Simulation summary

Formula & Space group & Theory & Result \\
\hline
LiAcPt2Sn2 & P-3m1 & HSE06 & calculated bandgap 0.00 eV \\
NaTlZrCl6 & P-31c & r2SCAN+rVV10 & zirconium electric field gradient (V$_{zz}$) -0.60 ×10²¹ V/m²; Zr-site field-gradient asymmetry parameter 0.00; magnitude of the Zr quadrupole coupling constant 2.57 MHz; highest pure quadrupole resonance frequency of zirconium 0.770 MHz; chlorine electric field gradient (V$_{zz}$) 6.06 ×10²¹ V/m²; Cl-site field-gradient asymmetry parameter 0.29 \\
RhBi2 & P21/c & r²SCAN & absorptive part ε$_2$ of the interband dielectric function averaged from 800 to 2500 nm 36 \\
Co4 Ga3 Ti1 & Pmmm, orthorhombic & MACE-MPA-0 (machine-learned potential) & modulus of rigidity (Hill average) 72.41 GPa; Young's modulus E in the Hill approximation 191.1 GPa; Poisson's ratio (Voigt–Reuss–Hill average) 0.320; longitudinal sound speed in the polycrystalline material 5.715 km s⁻¹; polycrystalline shear wave velocity 2.941 km s⁻¹; Debye temperature from elastic constants 425.7 K \\